| formula | space group | method | remark | result | experimental value |
|---|---|---|---|---|---|
| URhIn | P-62m, No. 189 | r2SCAN | - | D_calc 11.8 g/cm³ | - |
| Nb2PdSe6 | C2/m, No. 12 | r2SCAN | - | D_calc 6.05 g/cm³; energy relative to the most stable decomposition products -2 meV atom⁻¹; atomisation energy per atom 4.38 eV atom⁻¹; density of states at the Fermi level 0.17 per eV per atom | - |
| Sr2CuInO3S | P4/nmm, No. 129 | PBEsol | - | D_calc 5.66 g/cm³; energy relative to the most stable decomposition products 66 meV atom⁻¹ | - |
| CsIr(SO4)2 | C2/m, No. 12 | r2SCAN | - | D_calc 4.73 g/cm³ | - |
| MgFe2Mo2O8Cl2 | C2/m, No. 12 | r2SCAN | - | D_calc 3.56 g/cm³; energy relative to the most stable decomposition products 26 meV atom⁻¹; atomisation energy per atom 5.14 eV atom⁻¹ | - |
| TiWAs4 | C2/m | r2SCAN | - | D_calc 8.52 g/cm³; energy relative to the most stable decomposition products -40 meV atom⁻¹; atomisation energy per atom 4.45 eV atom⁻¹; density of states at the Fermi level 0.04 per eV per atom | - |
| Sb2O2ClF | P-1, No. 2 | rev-vdW-DF2 | - | D_calc 4.74 g/cm³; energy relative to the most stable decomposition products 20 meV atom⁻¹ | - |
| Zr7N6H2 | P63/mmc, No. 194 | r2SCAN | - | D_calc 7.01 g/cm³; energy relative to the most stable decomposition products 10 meV atom⁻¹; atomisation energy per atom 6.56 eV atom⁻¹; density of states at the Fermi level 0.12 per eV per atom | - |
| Hf2Ru3Sn | P-3m1, No. 164 | r2SCAN | - | D_calc 13.00 g/cm³; mean nearest-neighbour distance 2.763 Å; a-axis lattice constant 4.537 Å; lattice constant c 5.580 Å; mean distance between the hafnium site and the 8 closest atoms 2.776 Å | - |
| a-Fe0.7Si0.12B0.18 | - | r2SCAN | a learned potential made the glass | material density 6.938 g/cm³; average coordination number Z 11.975; mean bond length ⟨d⟩ 2.468 Å; energy of formation -0.049 eV atom⁻¹ | - |
| ordered Mg0.5Zn0.5Se | Pnma, No. 62 | r2SCAN+rVV10 | elastically unstable | D_calc 3.66 g/cm³ | - |
| MgSn2Se3 | Immm, No. 71 | r2SCAN | - | D_calc 5.444 g/cm³; mean nearest-neighbour distance 2.840 Å; a-axis lattice constant 4.104 Å; b-axis lattice constant 5.927 Å; lattice constant c 12.51 Å; mean distance between the magnesium site and the 6 closest atoms 2.831 Å | - |
| Gd2W3O12 | Pbcn, No. 60 | r2SCAN | - | D_calc 4.73 g/cm³; energy relative to the most stable decomposition products 32 meV atom⁻¹; atomisation energy per atom 6.69 eV atom⁻¹ | Gd2W3O12 (C2/c): density 7470 kg/m³, or 7.47 g/cm³ |
| AlTi3N4 | Pm-3m, No. 221 | r2SCAN | - | D_calc 5.07 g/cm³; energy relative to the most stable decomposition products 169 meV atom⁻¹; atomisation energy per atom 6.30 eV atom⁻¹; density of states at the Fermi level 0.37 per eV per atom | - |
| Ge2MoO7 | Cmmm, No. 65 | r2SCAN+rVV10 | - | D_calc 5.15 g/cm³; energy relative to the most stable decomposition products 209 meV atom⁻¹; atomisation energy per atom 5.18 eV atom⁻¹ | - |
| BaRh2Cu | R3m, No. 160 | r2SCAN | - | D_calc 7.49 g/cm³; energy relative to the most stable decomposition products -21 meV atom⁻¹; atomisation energy per atom 4.35 eV atom⁻¹; density of states at the Fermi level 0.83 per eV per atom | - |
| AgZn4 | Immm | r2SCAN | - | D_calc 8.28 g/cm³; energy relative to the most stable decomposition products 39 meV atom⁻¹; atomisation energy per atom 1.75 eV atom⁻¹; density of states at the Fermi level 0.25 per eV per atom | - |
| YNi4InAl2 | R-3m, No. 166 | r2SCAN | - | D_calc 6.553 g/cm³; mean nearest-neighbour distance 2.487 Å; a-axis lattice constant 4.082 Å; lattice constant c 25.94 Å; mean distance between the indium site and the 8 closest atoms 2.695 Å | - |
| non-crystalline Ge0.11Se0.81S0.08 | - | r2SCAN+rVV10 | a learned potential made the glass | material density 4.01 g/cm³ | - |
| tetragonal TlS | I4/mcm, No. 140 | r2SCAN+rVV10 | - | D_calc 7.61 g/cm³; energy relative to the most stable decomposition products -1 meV atom⁻¹; atomisation energy per atom 3.04 eV atom⁻¹ | density 7.61 g/cm³ (tetragonal) |
| LaNiGa3 | Cmmm, No. 65 | r2SCAN | - | D_calc 6.83 g/cm³; energy relative to the most stable decomposition products 183 meV atom⁻¹; atomisation energy per atom 3.90 eV atom⁻¹; density of states at the Fermi level 0.79 per eV per atom | - |
| LiSi3P3 | Pbam, No. 55 | r2SCAN | - | D_calc 2.23 g/cm³; energy relative to the most stable decomposition products 44 meV atom⁻¹; atomisation energy per atom 3.96 eV atom⁻¹ | - |
| CrFeF6 | R-3, No. 148 | HSE06 | not the ground state | D_calc 3.488 g/cm³; mean nearest-neighbour distance 1.911 Å; a-axis lattice constant 5.248 Å; lattice constant c 13.28 Å; average distance from Cr to its 6 nearest neighbors 1.909 Å; average distance from Fe to its 6 nearest neighbors 1.929 Å | - |
| MnFe5Al4 | Pmm2, No. 25 | r2SCAN | elastically unstable | D_calc 5.73 g/cm³ | - |